Computed values

Sn3PbO8 (space group P2, monoclinic), wavelength: 355, thickness: 2000, diameter: 50, bias: 3, gap: HSE06, bands: semilocal, shift: 0.6
functional: AMSET (on r2SCAN's bands)
remark: with an input set by hand
electron mobility in the photodiode: 327.5 cm2/V·s
μ_h (photodiode): 2.4 cm2/V·s

PbS3 (space group P2_1/m, monoclinic)
functional: AMSET (on r2SCAN's bands)
electron mobility in the photodiode: 17.8 cm2/V·s
μ_h (photodiode): 11.1 cm2/V·s

β′-MoO3 (space group P21/c), wavelength: 355, thickness: 2000, diameter: 50, bias: 3, gap: HSE06, bands: semilocal, permittivity: 178
functional: AMSET (on r2SCAN's bands)
remark: with an input set by hand
electron mobility in the photodiode: 35.6 cm2/V·s
μ_h (photodiode): 6.6 cm2/V·s